{"compound": "orthorhombic AlHf₃N", "space_group": "Cmcm, #63", "method": "PBEsol + SOC", "phonon energy at 50% accumulation of the 77 K electrical resistivity [meV]": 14}
{"compound": "monoclinic Cd₃Mg₃S₅Se", "space_group": "Pm, #6", "system": "neutral Cd-on-Mg antisite defect (Cd_{Mg}) (site 2 of 3), 24-atom host supercell", "method": "r2SCAN", "calculated widest gap in the density of states around E_F [eV]": 1.972, "calculated energy separation between the highest filled and lowest empty states [eV]": 1.972}
{"compound": "rhombohedral Br₆Ca₂KNa", "space_group": "R3, #146", "system": "keeping the KNaSr₂Br₆ lattice", "method": "r2SCAN", "lowest zone-centre optic mode frequency (negative when imaginary) [cm-1]": 40.64}
{"compound": "orthorhombic Fe₂K₃Se₄", "space_group": "Pnma, #62", "method": "r²SCAN+rVV10", "mean onsite force constant of the potassium atoms [N/m]": 32, "mean onsite force constant of the iron atoms [N/m]": 139, "mean onsite force constant of the selenium atoms [N/m]": 96}
{"compound": "orthorhombic NiSc₂Si₃", "space_group": "Fmmm, #69", "method": "r2SCAN", "average interband contribution to Im(ε) in the 800–2500 nm range": 21}
{"compound": "monoclinic CuGa₂O₁₂Se₄", "space_group": "P2₁/c, #14", "method": "r²SCAN+U+rVV10", "nearest-neighbour bond length d(Se–O) [angstrom]": 1.68, "nearest-neighbour bond length d(Ga–O) [angstrom]": 1.90, "nearest-neighbour bond length d(Cu–O) [angstrom]": 1.92}
{"compound": "TiTa3Mn4", "space_group": "P4/mmm", "method": "r2SCAN", "formation energy [eV/atom]": -0.12}
{"compound": "tetragonal germanium disulfide (GeS₂)", "space_group": "I4̄2d, #122", "system": "S self-interstitial (Sᵢ)", "method": "r²SCAN with HSE06 band edges", "remark": "further charges may be stable", "zero-phonon line for electron capture in charge state +1 [eV]": 3.11, "reorganization energy for electron capture by the q = +1 defect [eV]": 0.44, "average vibrational quantum for electron capture by a centre of charge +1 [meV]": 28, "S (Huang–Rhys, lower bound) for e⁻ capture at q = +1": 15.9, "classical NMP barrier (e⁻ capture, initial charge state +1) [eV]": 4.05, "peak emission energy E_em for electron capture at charge +1 (if radiative) [eV]": 2.67}